At the r2SCAN meta-GGA level, Hf2MnOs3 (R-3m) shows a calculated band gap of 0.00 eV. At the r2SCAN+rVV10 level, CeRb2Se4Y (P2/m) shows a calculated band gap of 0.93 eV. At the DFT (PBEsol) level, CuRu2Sc3 (110) (P4/mmm) (9.1-Å-thick slab) shows a calculated band gap of 0.00 eV. At the HSE06 hybrid DFT level, Bi4Ni3Zr3 (I-43d) shows a calculated band gap of 0.62 eV. According to HSE06 hybrid DFT, CsMgSbTe3 (Cmc21) has a calculated band gap of 0.98 eV. According to HSE06 hybrid DFT, C7H7BrSe (Pna21) has a calculated band gap of 3.95 eV. According to r2SCAN meta-GGA, SrP (C2/m) (remark: doubtful) has a calculated band gap of 0.00 eV. At the r2SCAN meta-GGA level, CdCsF6Sc (P312) shows a calculated band gap of 5.98 eV.